According to r2SCAN+rVV10 with HSE06 band edges, Pm-3m Na3OCl(100) on F-43m InP(110) has a valence band step from InP to Na<sub>3</sub>OCl of -1.27 eV and a conduction band step from InP to Na<sub>3</sub>OCl of 1.01 eV.